First-principles data

compound; symmetry; theory; result
barium vanadium sulfide; Pnma, no. 62; DFT-r2SCAN; "electrons per atom (filled shells, Ba 5p) 6.0; band centre from the valence band top (filled shells, Ba 5p) -13.02 eV; electrons per atom (filled shells, V 3d) 3.7; band centre from the valence band top (filled shells, V 3d) -2.50 eV; electrons per atom (filled shells, S 3p) 4.8; band centre from the valence band top (filled shells, S 3p) -2.77 eV"
Sc3Au4In; P4/mmm, no. 123; DFT-r2SCAN; "electrons per atom (filled shells, In 5p) 2.7; band centre from the Fermi level (filled shells, In 5p) -3.38 eV"